First-principles data

orthorhombic ordered Cd0.25Zn0.75Se [Amm2], Vac_Se, 2b (0.5, 0, 0.86); r²SCAN+rVV10 with HSE06 band edges; transition level ε(2+/0) measured from the VBM: 0.62 eV; transition level ε(2+/0) measured down from the CBM: 1.41 eV
tetragonal Cu2MgSnTe4 [I-4], N_Te; DD-RSH-CAM; transition level ε(0/1-) measured from the VBM: 0.05 eV; transition level ε(0/1-) measured down from the CBM: 0.85 eV
xenotime ErPO4, Cl_O; r²SCAN with HSE06 band edges (remark: 4f levels left out); transition level ε(1+/1-) measured from the VBM: 4.51 eV; transition level ε(1+/1-) measured down from the CBM: 3.57 eV
Ga2GeSe [I-42d], Se vacancy; hybrid DFT (HSE06) (remark: further charges may be stable); transition level ε(2+/0) measured from the VBM: 0.52 eV; transition level ε(2+/0) measured down from the CBM: 0.68 eV; transition level ε(0/2-) measured from the VBM: 1.06 eV; transition level ε(0/2-) measured down from the CBM: 0.13 eV
anatase (TiO2), Y_Ti-Vac_O; hybrid DFT (HSE06) (remark: Y_Ti–v_O(+1) is lower with its parts further apart); transition level ε(2+/1+) measured from the VBM: 0.74 eV; transition level ε(2+/1+) measured down from the CBM: 2.90 eV
diamond (C), N_C-Si_C; DFT (r2SCAN); transition level ε(1+/0) measured from the VBM: 2.75 eV; transition level ε(0/1-) measured from the VBM: 3.71 eV
wurtz-kesterite Ag2ZnSiS4, Vac_Ag, site at 0 0.15 0, multiplicity 2, Wyckoff letter a; r²SCAN with HSE06 band edges; transition level ε(0/1-) measured from the VBM: 0.17 eV; transition level ε(0/1-) measured down from the CBM: 2.78 eV
hexagonal GaN, B_Ga-Vac_N; DFT (r2SCAN); transition level ε(3+/1+) measured from the VBM: 0.16 eV
tetragonal Cu2S, F_S; hybrid DFT (HSE06) (remark: further charges may be stable); transition level ε(1+/1-) measured from the VBM: 1.05 eV; transition level ε(1+/1-) measured down from the CBM: 0.69 eV
Ba2MgGa2P4 [C2/m], Ga vacancy; r²SCAN with HSE06 band edges (remark: further charges may be stable); transition level ε(1+/1-) measured from the VBM: 0.30 eV; transition level ε(1+/1-) measured down from the CBM: 0.61 eV; transition level ε(1-/3-) measured from the VBM: 0.89 eV; transition level ε(1-/3-) measured down from the CBM: 0.02 eV
cubic ordered In0.875Al0.125P [F-43m], C_P, 16e site (0.88, 0.88, 0.88); r²SCAN+rVV10 with HSE06 band edges; transition level ε(0/1-) measured from the VBM: 0.06 eV; transition level ε(0/1-) measured down from the CBM: 1.64 eV
orthorhombic KNb3O8 [Cmcm], Vac_K; r²SCAN with HSE06 band edges (remark: further charges may be stable); transition level ε(0/1-) measured from the VBM: 0.93 eV; transition level ε(0/1-) measured down from the CBM: 3.19 eV
alpha-Al2O3, Ga_Al; PBE0 (remark: some electrons of Ga_Al(-2) may be the host's own); transition level ε(0/2-) measured from the VBM: 7.88 eV
tetragonal In2MoO6 [P42/mnm], Nb_Mo; r²SCAN with HSE06 band edges; transition level ε(0/1-) measured from the VBM: 0.78 eV; transition level ε(0/1-) measured down from the CBM: 1.54 eV
alpha-LaB3O6, La_i; r²SCAN with HSE06 band edges; transition level ε(3+/2+) measured from the VBM: 4.22 eV; transition level ε(3+/2+) measured down from the CBM: 3.17 eV; transition level ε(0/1-) measured from the VBM: 5.95 eV; transition level ε(0/1-) measured down from the CBM: 1.44 eV
beta-Ga2O3 [C2/m], Ge on Ga's site next to N on O's site; hybrid DFT (HSE06) (remark: the host may rearrange around Ge_Ga–N_O(+3)); transition level ε(3+/2+) measured from the VBM: 0.76 eV; transition level ε(3+/2+) measured down from the CBM: 3.43 eV
zinc-blende GaAs, O_As; hybrid DFT (HSE06) (remark: the host may rearrange around O_As(-1)); transition level ε(1+/1-) measured from the VBM: 0.97 eV; transition level ε(1+/1-) measured down from the CBM: 0.38 eV
wurtzite AlAs, O_As; DD-RSH-CAM; transition level ε(1+/0) measured from the VBM: 1.45 eV; transition level ε(1+/0) measured down from the CBM: 1.08 eV; transition level ε(0/1-) measured from the VBM: 1.51 eV; transition level ε(0/1-) measured down from the CBM: 1.02 eV
double perovskite Sr2YTaO6, Sr_Y; r²SCAN with HSE06 band edges; transition level ε(0/1-) measured from the VBM: 1.06 eV; transition level ε(0/1-) measured down from the CBM: 4.41 eV
trigonal BaMg5Bi4 [P-3m1], K_Ba; hybrid DFT (HSE06); transition level ε(0/1-) measured from the VBM: 0.00 eV; transition level ε(0/1-) measured down from the CBM: 0.59 eV
Ag2ZnSiTe4 [I-4], N on Te's site; DD-RSH-CAM; transition level ε(0/1-) measured from the VBM: 0.04 eV; transition level ε(0/1-) measured down from the CBM: 1.77 eV
hexagonal Tb3CuSiSe7 [P63], Mg_Cu; hybrid DFT (HSE06) (remark: 4f levels left out); transition level ε(1+/0) measured from the VBM: 2.32 eV; transition level ε(1+/0) measured down from the CBM: 0.03 eV
LaAlO3 [Cmcm], Si on Al's site, site 8g at 0.13 0.79 0.25; DD-RSH-CAM (remark: further charges may be stable); transition level ε(1+/1-) measured from the VBM: 7.09 eV; transition level ε(1+/1-) measured down from the CBM: 0.70 eV
orthorhombic CdBe2Se3 [Fdd2], Fe_Cd; hybrid DFT (HSE06); transition level ε(1+/0) measured from the VBM: 0.20 eV; transition level ε(1+/0) measured down from the CBM: 3.14 eV; transition level ε(0/1-) measured from the VBM: 2.76 eV; transition level ε(0/1-) measured down from the CBM: 0.58 eV
orthorhombic Ta2Pd3Se8 [Pbam], H_i; DD-RSH-CAM; transition level ε(1+/0) measured from the VBM: 0.92 eV; transition level ε(1+/0) measured down from the CBM: 0.33 eV; transition level ε(0/1-) measured from the VBM: 1.01 eV; transition level ε(0/1-) measured down from the CBM: 0.24 eV
tetragonal SrBe2N2 [I4/mcm], Eu_Sr; hybrid DFT (HSE06); transition level ε(1+/0) measured from the VBM: 1.35 eV; transition level ε(1+/0) measured down from the CBM: 1.71 eV
cubic Cd3BeS4 [P-43m], Cd_i; r²SCAN with HSE06 band edges (remark: further charges may be stable); transition level ε(2+/0) measured from the VBM: 1.95 eV; transition level ε(2+/0) measured down from the CBM: 0.81 eV
a-Zr0.1818Al0.1818O0.6364, H_i, averaged over sites; hybrid DFT (HSE06) (remark: this method failed its lab check; a learned potential made the glass; the carrier often lies away from the defect); transition level ε(1+/0) measured from the VBM: 4.56 eV; transition level ε(1+/0) measured down from the CBM: 0.71 eV; transition level ε(0/1-) measured from the VBM: 2.88 eV; transition level ε(0/1-) measured down from the CBM: 2.39 eV
α-B [R-3m], C on B's site, site 18h at 0.12 0.88 0.39; r²SCAN with HSE06 band edges (remark: further charges may be stable); transition level ε(1+/0) measured from the VBM: 1.77 eV; transition level ε(1+/0) measured down from the CBM: 0.33 eV; vs lab value: B (beta-rhombohedral, R-3m): defect level below the conduction band 0.32 eV (single crystal, for C, donor)
MgSnN2 [Pna21], Li on Mg's site; DD-RSH-CAM (remark: further charges may be stable); transition level ε(0/1-) measured from the VBM: 1.21 eV; transition level ε(0/1-) measured down from the CBM: 1.50 eV
monoclinic Rb2Ag4S3 [C2/m], Vac_Rb, 4i site at (0.17, 0, 0.34); r²SCAN with HSE06 band edges; transition level ε(0/1-) measured from the VBM: 0.03 eV; transition level ε(0/1-) measured down from the CBM: 0.91 eV
trigonal In2TeO6 [P321], In_Te, site at 0 0 0, multiplicity 1, Wyckoff letter a; hybrid DFT (HSE06); transition level ε(1-/2-) measured from the VBM: 1.66 eV; transition level ε(1-/2-) measured down from the CBM: 1.42 eV; transition level ε(2-/3-) measured from the VBM: 2.24 eV; transition level ε(2-/3-) measured down from the CBM: 0.84 eV